Calculated properties

[r²SCAN+rVV10] Fd-3m ZnRh2O4 (100)/Imma Zn2SnO4 (001) [spinel (100)]: work per unit area to separate the interface into two free surfaces = 1.59 J/m2, minimum atom–atom distance between film and substrate = 1.89 Å, interface dipole (ID) = 0.327 eV